Crystal  Space group  System  Method  Remark  Result  experiment
MoCr3N  Pm-3m  -  r²SCAN  -  Drude plasma frequency 2.46 eV; Fermi-surface rms average of vF 2.49 ×10⁵ m/s; ρ0λ product 21.9 ×10⁻¹⁶ Ω m²  -
Ba4IrI2Br  P2/m  -  r2SCAN+rVV10  -  N(EF) including spin-orbit coupling 0.59 per eV per atom  -
Sc3AsTe3  P21/m  at 300 K  r2SCAN+rVV10  -  grain-interior phonon thermal conductivity parallel to a at 100 nm grain size 1.9 W/m-K; grain-interior phonon thermal conductivity parallel to b at 100 nm grain size 4.3 W/m-K; single-grain lattice thermal conductivity κl (c axis, 100 nm grain) 1.9 W/m-K  -
Mg7MnO8  P4/mmm  -1% uniaxial strain along [110]  r²SCAN  -  maximum site-projected spin moment 4.498 μ_B; median photon energy of the optical transitions 11.98 eV; strain energy Es 1.032 meV per atom; uniaxial stress (tension positive) -3.213 GPa  -
AgInTeSe  I212121  V_Te defect  r2SCAN+rVV10 with HSE06 band edges  -  (2+/0) thermodynamic transition level above the valence band edge 0.17 eV; (2+/0) thermodynamic transition level below the conduction band edge 0.78 eV  -
Ba2ZnIn7  P-4m2  -  r2SCAN+rVV10  -  density ρ 6.66 g/cm3; energy above the lowest-energy combination of other phases 22 meV per atom; cohesive energy (E_coh) 2.94 eV/atom; DOS at the Fermi level 0.30 per eV per atom  -
La2Ir3ZnSn4  P-4m2  -  r²SCAN  -  C_abs/V of a small sphere in water (400–700 nm) 20 μm²/μm³; C_abs/V of a small sphere in water (700–1350 nm) 6.8 μm²/μm³  -
IrSb2  P21/c  O_Sb defect, site 4e at 0.16 0.64 0.32  r2SCAN with HSE06 band edges  -  (1+/1-) thermodynamic transition level above the valence band edge 0.30 eV; (1+/1-) thermodynamic transition level below the conduction band edge 0.46 eV  -
Pd9Al2Te  P4/mmm  -  r²SCAN  -  number of electrons in occupied 5p states per Te atom 3.8; centroid of the occupied Te 5p PDOS (EF = 0) -5.46 eV  -
K2In2Se3  C2/m  -  r2SCAN+rVV10  -  electric field gradient (EFG) Vzz at indium nuclei -11.7 ×10²¹ V/m²; quadrupole asymmetry parameter for indium 0.03; unsigned quadrupole coupling constant (QCC) of In 218 MHz; highest ν_NQR(In) 36.3 MHz  -
Mn3Ir  P63/mmc  (0001) surface  r²SCAN  -  work function Φ 4.6 eV  -
AgCuHgGeS4  I-4  Li on Hg's site, in the growth that favours it most  r2SCAN with HSE06 band edges  -  E_form at the VBM (q = 0) 0.87 eV; E_form at the VBM (q = -1) 0.92 eV  -
RbLiVCl6  P312  -  HSE06  -  theoretical band gap 2.5 eV  -
Tl3TmBi2Se6  C2/m  -  r2SCAN+rVV10  -  electric field gradient (EFG) Vzz at bismuth nuclei -3.02 ×10²¹ V/m²; quadrupole asymmetry parameter for bismuth 0.08; unsigned quadrupole coupling constant (QCC) of Bi 30.8 MHz; highest ν_NQR(Bi) 5.13 MHz  -
Ba4HfO6  R-3c  electrons  HSE06 + SOC  -  thermoelectric power at 300 K and a carrier density of 1e+18 cm⁻³ -648 μV K⁻¹; thermoelectric power at 300 K and a carrier density of 1e+19 cm⁻³ -450 μV K⁻¹; thermoelectric power at 300 K and a carrier density of 1e+20 cm⁻³ -256 μV K⁻¹; thermoelectric power at 300 K and a carrier density of 1e+21 cm⁻³ -90 μV K⁻¹  -
CdIn2GeAs4  I-42m  -  r2SCAN+rVV10  -  normalized first moment of the occupied Ge 4s projected density of states about the VBM -9.45 eV; number of electrons in occupied 4p states per Ge atom 2.4; number of electrons in occupied 4s states per As atom 1.6; normalized first moment of the occupied As 4s projected density of states about the VBM -10.79 eV; number of electrons in occupied 4p states per As atom 3.8; normalized first moment of the occupied As 4p projected density of states about the VBM -2.68 eV  -
GdYO3  Pnma  -  r²SCAN  -  theoretical smallest valence-to-conduction band separation at the same k-point 4.71 eV  -
BaRu2Ge2  I4/mmm  -  r²SCAN  -  electric field gradient (EFG) Vzz at barium nuclei -16.3 ×10²¹ V/m²; quadrupole asymmetry parameter for barium 0.00; unsigned quadrupole coupling constant (QCC) of Ba 92.8 MHz; highest ν_NQR(Ba) 46.4 MHz; electric field gradient (EFG) Vzz at ruthenium nuclei 7.07 ×10²¹ V/m²; quadrupole asymmetry parameter for ruthenium 0.00  -
ferroelectric LiNbO3  R3c  at 3 GPa  HSE06  -  theoretical direct gap Eg,dir 5.205 eV  LiNbO3 (R3c) at ambient pressure: smallest direct gap 3.8 eV (single crystal, optical absorption)
Sc8CoAl2  Immm  -  r²SCAN  -  N(EF) 0.78 per eV per atom  -
PbTe(110) (Fm-3m) with a KBr(110) (Fm-3m) overlayer, coincidence cell 3  -  -  r2SCAN+rVV10 with HSE06 band edges  -  VBO (film relative to the substrate) -2.72 eV; CBO (film relative to the substrate) 2.41 eV  -
Rh2O3(II)-type alumina  -  at 600 K  r²SCAN  -  ω at 50% κph accumulation (100 nm grains) 197 cm⁻¹; ω at 90% κph accumulation (100 nm grains) 481 cm⁻¹  -
Ta5NiRu6  Immm  -  r²SCAN  -  L* 79; colour parameter a* 1; b* -2; colour coordinate C* (CIELAB) 3  -
FePd5Se  P4/mmm  -  r²SCAN  -  ΔEf -0.2 eV/atom  -
SrCaSn2Br8  P2/m  -  r2SCAN+rVV10  -  electron effective mass along b 0.29 m_e; conduction-band effective mass at 7° from the c axis 0.97 m_e; effective mass of electrons at an angle of 7° to the normal of the (100) plane 9.7 m_e  -
Cu4CoSi2S7  C2  -  LDA  not the ground state  theoretical band gap 0.0 eV  -
RbErCdCl6  P312  -  HSE06  4f levels left out  theoretical band gap 5.8 eV  -
SrLaON  Pmma  -  HSE06  -  theoretical band gap 2.1 eV  -
La3TiO6  Cmc21  -  r2SCAN+U and HSE06  has imaginary modes  ε_inf 4.21; RI 2.05; Δn 0.075; below-gap reflectance 0.119; high-frequency polarizability α∞ 19.9 Å³ per formula unit; highest polar LO phonon frequency 665 cm⁻¹  -
RbPbAs  P63mc  -  PET-MAD-S 1.6+D3(BJ) (machine-learned potential)  -  compression modulus 25 GPa  -
Rb2Pd(NO2)2Cl2  Cmce  -  r²SCAN  -  avg. Bader vol. (Rb) 27.7 Å³; avg. Bader vol. (Pd) 16.6 Å³; avg. Bader vol. (N) 7.7 Å³; avg. Bader vol. (Cl) 29.1 Å³; avg. Bader vol. (O) 17.2 Å³  -
WP4O13  P-1  -  r2SCAN+rVV10  -  in-plane me* 1.6 m_e; electron DOS effective mass 8.1 m_e; effective density of states for electrons at T = 300 K 5.7e+20 cm⁻³; energy distance from the lowest conduction band to the next 0.01 eV; effective hole mass 11 m_e; hole eff. mass (in-plane) 14 m_e  -